formula  space group  case  theory  result
FeAl6Ge2  P-62m  -  PBEsol+DMFT  maximum PM-phase persistent d-shell moment 0.182 Bohr magnetons; largest instantaneous d-shell magnetic moment 1.606 Bohr magnetons; effective mass enhancement 1.135
cubic Hf₃NbRh₁₂  Im3̄m  at 8 gigapascals  PBEsol+DMFT  maximum PM-phase persistent d-shell moment 0.063 Bohr magnetons; largest instantaneous d-shell magnetic moment 1.703 Bohr magnetons; effective mass enhancement 1.116
rhombohedral CoS₆Ti₃  R3̄  -  PBEsol+DMFT  maximum PM-phase persistent d-shell moment 0.656 Bohr magnetons; largest instantaneous d-shell magnetic moment 1.522 Bohr magnetons; effective mass enhancement 1.697
tetragonal CrCu₂Se₄Si  I4̄2m  -  PBEsol+DMFT  maximum PM-phase persistent d-shell moment 4.419 Bohr magnetons; largest instantaneous d-shell magnetic moment 4.489 Bohr magnetons
orthorhombic B₂Cr₂In  Cmmm  uniaxial [010] strain of +3%  PBEsol+DMFT  maximum PM-phase persistent d-shell moment 0.394 Bohr magnetons; largest instantaneous d-shell magnetic moment 1.968 Bohr magnetons; effective mass enhancement 1.395
monoclinic NbS₅V  P2₁/m  tantalum on the vanadium site, sublattice concentration 1/4  PBEsol+DMFT  maximum PM-phase persistent d-shell moment 1.592 Bohr magnetons; largest instantaneous d-shell magnetic moment 2.237 Bohr magnetons
La2NiO4  Cmce  -  PBEsol+DMFT  maximum PM-phase persistent d-shell moment 1.837 Bohr magnetons; largest instantaneous d-shell magnetic moment 1.889 Bohr magnetons
ZrVMo2N4  P2/m  P2/m order with 44% unlike pairs  PBEsol+DMFT  maximum PM-phase persistent d-shell moment 0.441 Bohr magnetons; largest instantaneous d-shell magnetic moment 1.783 Bohr magnetons; effective mass enhancement 1.343
Nb3B4  Immm  +1.2% uniaxial strain along [100]  PBEsol+DMFT  maximum PM-phase persistent d-shell moment 0.008 Bohr magnetons; largest instantaneous d-shell magnetic moment 1.683 Bohr magnetons; effective mass enhancement 1.065
hexagonal Ag₂S₆TeV₃  P6̄2m  nitrogen on the sulfur site (4-fold site), 16.7% N doping  PBEsol+DMFT  maximum PM-phase persistent d-shell moment 0.378 Bohr magnetons; largest instantaneous d-shell magnetic moment 1.806 Bohr magnetons
CuAl2-type NiTa₂  -  -  PBEsol+DMFT  maximum PM-phase persistent d-shell moment 0.036 Bohr magnetons; largest instantaneous d-shell magnetic moment 1.083 Bohr magnetons; effective mass enhancement 1.052
NbAgAu3  Cm  -  PBEsol+DMFT  maximum PM-phase persistent d-shell moment 0.523 Bohr magnetons; largest instantaneous d-shell magnetic moment 1.871 Bohr magnetons; effective mass enhancement 1.270
LaRu2Ga3  P6/mmm  -  PBEsol+DMFT  maximum PM-phase persistent d-shell moment 0.225 Bohr magnetons; largest instantaneous d-shell magnetic moment 1.499 Bohr magnetons; effective mass enhancement 1.210
tetragonal GeTiZr  I4/mmm  -  PBEsol+DMFT  maximum PM-phase persistent d-shell moment 0.339 Bohr magnetons; largest instantaneous d-shell magnetic moment 1.667 Bohr magnetons; effective mass enhancement 1.256
orthorhombic Ca₂MnO₃  Immm  -  PBEsol+DMFT  maximum PM-phase persistent d-shell moment 4.856 Bohr magnetons; largest instantaneous d-shell magnetic moment 4.870 Bohr magnetons
cubic AlCoMn₂  F4̄3m  (110)-plane biaxial strain: +1.5%  PBEsol+DMFT  maximum PM-phase persistent d-shell moment 3.248 Bohr magnetons; largest instantaneous d-shell magnetic moment 3.482 Bohr magnetons
FeBiSbF8  Cm  -  PBEsol+DMFT  maximum PM-phase persistent d-shell moment 3.923 Bohr magnetons; largest instantaneous d-shell magnetic moment 3.933 Bohr magnetons
hexagonal O₂Sc₄TiZr  P6̄m2  (1,1) superlattice  PBEsol+DMFT  maximum PM-phase persistent d-shell moment 0.238 Bohr magnetons; largest instantaneous d-shell magnetic moment 1.694 Bohr magnetons; effective mass enhancement 1.064
monoclinic Cd₂Cl₅IMn  Cm  -  PBEsol+DMFT  maximum PM-phase persistent d-shell moment 4.872 Bohr magnetons; largest instantaneous d-shell magnetic moment 4.885 Bohr magnetons
Ni4Sn3Sb  C2/c  -  PBEsol+DMFT  maximum PM-phase persistent d-shell moment 0.062 Bohr magnetons; largest instantaneous d-shell magnetic moment 0.966 Bohr magnetons; effective mass enhancement 1.216
monoclinic Al₂Nb  P2/m  -  PBEsol+DMFT  maximum PM-phase persistent d-shell moment 0.098 Bohr magnetons; largest instantaneous d-shell magnetic moment 1.720 Bohr magnetons; effective mass enhancement 1.096
monoclinic CoMnNi₂Pd₂  P2/m  -  PBEsol+DMFT  maximum PM-phase persistent d-shell moment 3.625 Bohr magnetons; largest instantaneous d-shell magnetic moment 3.769 Bohr magnetons
tetragonal Ge₂LaRu₂Sr  P4mm  -  PBEsol+DMFT  maximum PM-phase persistent d-shell moment 0.063 Bohr magnetons; largest instantaneous d-shell magnetic moment 1.458 Bohr magnetons; effective mass enhancement 1.058
cubic InSnTi₆  Pm3̄  -  PBEsol+DMFT  maximum PM-phase persistent d-shell moment 0.318 Bohr magnetons; largest instantaneous d-shell magnetic moment 1.692 Bohr magnetons; effective mass enhancement 1.345